r2SCAN predicts that Dy2ZnS4 (Pnma) (remark: 4f levels left out) has a hull distance of 19 meV/atom and a mass per unit volume of 5.14 g cm⁻³.
r²SCAN + SOC predicts that Tb2O2Te (I4/mmm) has a Seebeck coefficient Sa of the undoped material at 900 K of 525 uV/K and an intrinsic Scc(900 K) of 911 uV/K.
r²SCAN+rVV10 predicts that cubic TlI has a Tl-projected ⟨ωph⟩ of 34 cm^-1 and an I-projected ⟨ωph⟩ of 57 cm^-1.
r²SCAN+rVV10 gives a-Si0.67La0.2Zr0.13OxNy (N/(N+O) = 0.35) (remark: a learned potential made the glass; this method failed its lab check; its conductivities tend to be low) an Allen–Feldman thermal conductivity κAF at T = 100 K of 0.362 W m-1 K-1, an Allen–Feldman thermal conductivity κAF at T = 150 K of 0.512 W m-1 K-1, an Allen–Feldman thermal conductivity κAF at T = 200 K of 0.623 W m-1 K-1, an Allen–Feldman thermal conductivity κAF at T = 250 K of 0.704 W m-1 K-1, an Allen–Feldman thermal conductivity κAF at T = 400 K of 0.849 W m-1 K-1 and an Allen–Feldman thermal conductivity κAF at T = 500 K of 0.900 W m-1 K-1.
PBEsol gives Ga2Al4P5As (P3m1) a total (electronic + ionic) dielectric constant of 11.5.
r2SCAN gives Nb2AuGa (P4/mmm) a mean Nb Bader volume of 15.2 Å³, a mean Au Bader volume of 21.8 Å³ and a mean Ga Bader volume of 15.4 Å³.
HSE06 predicts that a native Na interstitial in K5Na3Mo4O16 (P1) (remark: further charges may be stable) has a (0/+) thermodynamic transition level above the valence band edge of 5.08 eV and a (0/+) thermodynamic transition level below the conduction band edge of 0.80 eV.
r2SCAN gives SrRu2AsP (I4mm) a resistivity × MFP, worst axis of 23.9 ×10⁻¹⁶ Ω m².
As measured, CaTe (Fm-3m) has a cohesive energy of 662 kJ/mol (heats of formation), a density of 4.33 g/cm³ (B1) and a formation enthalpy of -1.41 eV/atom. r²SCAN+rVV10 gives NaCl-type CaTe a hull distance of 0.0 meV/atom, an atomisation energy per atom of 4.29 eV/atom, a mass per unit volume of 4.35 g cm⁻³ and a ΔEf with SOC of -1.918 eV/atom.
r2SCAN gives MgRh6SiP3 (P-6m2) a volume-specific absorption cross-section σ_abs/V of a small sphere in H₂O (400–700 nm) of 12 μm²/μm³ and a volume-specific absorption cross-section σ_abs/V of a small sphere in H₂O (700–1350 nm) of 5.4 μm²/μm³.
r2SCAN predicts that NbCo5Al4 (P4/mmm) has a shear modulus μ of 120 GPa, a Young's modulus of 289 GPa, a lateral contraction ratio ν of 0.21, a mass per unit volume of 6.85 g cm⁻³, a K of 166 GPa and an AU of 0.27.
DFT (HSE06) gives Li2MnO2 (P-3m1) (start: HSE06) a HSE06 generalized Kohn–Sham gap underlying the G₀W₀ calculation of 4.30 eV.
r2SCAN gives ordered SrGa0.75Al0.25 (Pmm2) a stiffness coefficient c11 of 82.1 GPa, a stiffness coefficient c12 of 13.6 GPa, a stiffness coefficient c13 of 20.0 GPa, a stiffness coefficient c22 of 51.5 GPa, a stiffness coefficient c23 of 26.8 GPa and a stiffness coefficient c33 of 36.6 GPa.
r²SCAN+rVV10 predicts that a vertical HfNI/GaS heterostructure of monolayers has an interlayer binding energy per unit area of 14.05 meV Å⁻², a separation between the two sheets of 3.689 Å and a dipole-induced potential step at the interface of -0.008 eV.
HSE06 + SOC predicts that the In0.1875Ga0.8125As0.5625P0.4375/AlAs interface on a (001) GaAs substrate has a conduction band lineup (AlAs measured from In0.1875Ga0.8125As0.5625P0.4375) of 0.0394 eV, a valence band lineup (In0.1875Ga0.8125As0.5625P0.4375 measured from AlAs) of 0.410 eV, a calculated bandgap of In0.1875Ga0.8125As0.5625P0.4375 of 1.52 eV and a calculated bandgap of AlAs of 1.97 eV.
r2SCAN gives Sr2Cu15Ga2 (R-3m) a shortest Cu–Cu bond length of 2.47 Å, a shortest Ga–Ga bond length of 2.53 Å and a shortest Sr–Cu bond length of 3.09 Å.
r2SCAN predicts that the Ti3O3N2(100) surface (Cmcm) (Ti3O3N2 termination above Ti3O3N2) has a mean in-plane tensile surface stress of 2.1 N/m.
HSE06 predicts that PbMoF6 (R-3) has a lowest optical-branch frequency at the BZ center (negative for an imaginary mode) of 35.02 cm^-1.
r2SCAN gives MgAg2Au2Ga (Pmc21) an intensity reflection coefficient at 450 nm of 71 %, an intensity reflection coefficient at 550 nm of 75 %, an intensity reflection coefficient at 633 nm of 80 % and an intensity reflection coefficient at 650 nm of 80 %.
r²SCAN+rVV10 predicts that a-Sn0.57In0.43O1.785 (remark: a learned potential made the glass; this method failed its lab check; its conductivities tend to be low) has an Allen–Feldman thermal conductivity κAF at T = 600 K of 0.902 W m-1 K-1.
r2SCAN gives Zr2TiNiPd3As4 (Pm) a resistivity × MFP, worst axis of 210 ×10⁻¹⁶ Ω m².
r2SCAN gives the (105) surface of Ag4Zn3 (I4/mmm) a specific surface energy of 0.98 J/m2.
r2SCAN gives YRhSi3 (I4mm) a stiffness coefficient c11 of 198 GPa, a stiffness coefficient c12 of 83.9 GPa, a stiffness coefficient c13 of 95.4 GPa, a stiffness coefficient c33 of 231 GPa, a stiffness coefficient c44 of 65.9 GPa and a stiffness coefficient c66 of 52.3 GPa.
LDA gives In4Ga3As2Sb5 (P1) a near-Fermi-level density of states (DOS, window half-width ≈ 0.4 eV) of 0.512 states/eV per atom.
r²SCAN with HSE06 band edges gives Nb on Si's site in ZnSiAsP (I212121) a (0/+) thermodynamic transition level above the valence band edge of 0.63 eV, a (0/+) thermodynamic transition level below the conduction band edge of 1.19 eV, a (-/0) thermodynamic transition level above the valence band edge of 1.38 eV and a (-/0) thermodynamic transition level below the conduction band edge of 0.44 eV.
r2SCAN gives La3Cu3Au (Imm2) a shear modulus μ of 13.7 GPa, a Young's modulus of 37.9 GPa, a lateral contraction ratio ν of 0.39, a mass per unit volume of 7.89 g cm⁻³, a K of 56.0 GPa and an AU of 0.55.
HSE06+D3(BJ) gives SrBi2O4 (C2/m) a volume per atom of 17.2 Å³/atom.
r2SCAN gives Rh2Be7 (Cmcm) a plasma frequency of 4.83 eV, a Fermi-surface rms average of vF of 4.97 ×10⁵ m/s, a product of resistivity and mean free path of 11.5 ×10⁻¹⁶ Ω m², an ωp,min of 3.51 eV, an ωp,max of 5.46 eV and a ρ × λ (best axis) of 9.24 ×10⁻¹⁶ Ω m².
r2SCAN predicts that Y3Ru3Ga (Cmcm) has an Y 4d orbital occupancy per atom of 1.9, a normalized first moment of the occupied Y 4d projected density of states about EF of -2.15 eV, a Ru 4d orbital occupancy per atom of 7.4, a normalized first moment of the occupied Ru 4d projected density of states about EF of -2.25 eV, a Ga 4s orbital occupancy per atom of 1.2 and a normalized first moment of the occupied Ga 4s projected density of states about EF of -6.93 eV.
r2SCAN gives Li2MgSi (P-43m) a stiffness coefficient c11 of 79.6 GPa, a stiffness coefficient c12 of 30.6 GPa and a stiffness coefficient c44 of 61.5 GPa.
r2SCAN predicts that Th3P4-type Hf3N4 (evaluated at temperature T = 600 K) has a percentage ratio of third-order to harmonic forces under classical thermal sampling of 14, a percent of heat-carrying phonon scattering due to four-phonon processes of 9 and a percentage contribution of tunneling to thermal conductivity of 20.
r²SCAN+U gives Sr3CaMnO6 (R-3c) a stiffness coefficient c11 of 197 GPa, a stiffness coefficient c12 of 72.1 GPa, a stiffness coefficient c13 of 55.9 GPa, a stiffness coefficient c33 of 263 GPa, a stiffness coefficient c44 of 66.8 GPa and a stiffness coefficient c14 of 3.0 GPa.